Computed values

Crystal  Symmetry  Theory  Result
cesium rubidium selenide Cs3RbSe2  P-4m2  r2SCAN meta-GGA  conventional cell volume 292.2 Å³; number of formula units Z 1; volume per atom 48.70 Å³
Dy18MnFe2Bi6 intermetallic  Amm2  DFT (PBE)  conventional cell volume (54 atoms) 1522 Å³
RuBr3  C2/m  r²SCAN+rVV10  conventional cell volume 412.7 Å³; number of formula units Z 4
BaSrTi2O6  Fm-3m  DFT (PBEsol)  conventional cell volume (40 atoms) 488.6 Å³; volume per atom 12.21 Å³
cubic BaPbO3  Pm-3m  DFT-LDA  conventional cell volume 77.90 Å³; number of atoms in the cell 5
RhGeP  P21/c  r2SCAN meta-GGA  conventional cell volume (Z = 4) 188.9 Å³; volume per atom 15.74 Å³
Bi2TiAlO6  Fm-3m  DFT (PBE)  conventional cell volume 468.2 Å³; number of formula units Z 4
tungsten molybdenum nitride WMo2N3  P-3m1  DFT (PBEsol)  conventional cell volume (Z = 2) 118.3 Å³
Ga4N3As  Pmm2  DFT (PBEsol)  conventional cell volume (8 atoms) 108.8 Å³; volume per atom 13.61 Å³
Fe2Co3PtNi2 intermetallic  Cmmm  PET-OMat-S (machine-learned potential)  conventional cell volume (Z = 2) 187.6 Å³
manganese beryllium silicide Mn2BeSi3  P4/mmm  r2SCAN meta-GGA  conventional cell volume (12 atoms) 127.1 Å³; volume per atom 10.59 Å³
InGeGaTe3  I4mm  DFT-LDA  conventional cell volume 313.3 Å³; number of atoms in the cell 12
Re2SiGe  P21  SevenNet-0 (machine-learned potential)  conventional cell volume 115.7 Å³; number of formula units Z 2
Ag2VO2(AsO4)  P-1  r2SCAN meta-GGA  conventional cell volume 261.6 Å³; number of atoms in the cell 20
CsSrMg2Sn2  P4/nmm  r²SCAN+rVV10  conventional cell volume (12 atoms) 400.0 Å³
B2NSb  P3m1  r2SCAN meta-GGA  conventional cell volume 48.51 Å³; number of atoms in the cell 4
HfTa2Mn3 intermetallic  P4/mmm  r2SCAN meta-GGA  conventional cell volume 87.35 Å³; number of formula units Z 1
potassium scandium oxide KScO2  R-3m  r2SCAN meta-GGA  conventional cell volume (hexagonal axes) 163.8 Å³; number of formula units Z 3
Ta2WCo9 intermetallic  R3m  PET-OMat-S (machine-learned potential)  conventional cell volume (hexagonal axes) 426.3 Å³; number of formula units Z 3
tin phosphide SnP2  Pa-3  DFT (PBEsol)  conventional cell volume 249.4 Å³; number of atoms in the cell 12
SrAl2O(BO3)2  R32  HSE06 hybrid DFT  conventional cell volume (hexagonal axes, 36 atoms) 502.6 Å³
MgCd2ZnS4  Cm  r2SCAN meta-GGA  conventional cell volume 371.0 Å³; number of formula units Z 2
Fe3Pt2 intermetallic  P4/mmm  r2SCAN meta-GGA  conventional cell volume 135.3 Å³; number of atoms in the cell 10
Ta5B2As  I4/mcm  r2SCAN meta-GGA  conventional cell volume (32 atoms) 449.9 Å³
La5Ag4Cd intermetallic  P4/mmm  r2SCAN meta-GGA  conventional cell volume 282.6 Å³; number of atoms in the cell 10; volume per atom 28.26 Å³
CsMo2O2(PO4)(P2O7)  P21  r²SCAN+U  conventional cell volume 1196 Å³; number of formula units Z 4; volume per atom 15.74 Å³
FeGa4 intermetallic  Im-3m  PET-OMat-S (machine-learned potential)  conventional cell volume (10 atoms) 173.1 Å³
yttrium scandium telluride YScTe  P4/nmm  DFT (PBEsol)  conventional cell volume 144.7 Å³; number of formula units Z 2
hafnium niobium oxide Hf3NbO8  Cmmm  r2SCAN meta-GGA  conventional cell volume 253.2 Å³; number of formula units Z 2
lithium iridium selenide LiIrSe2  P3m1  r2SCAN meta-GGA  conventional cell volume (Z = 1) 79.92 Å³; volume per atom 19.98 Å³
Ba4In2O5Cl4  P4/mmm  r2SCAN meta-GGA  conventional cell volume 315.3 Å³; number of atoms in the cell 15; volume per atom 21.02 Å³
zinc-blende BP  -  PBEsol+D3(BJ)  conventional cell volume (8 atoms) 90.42 Å³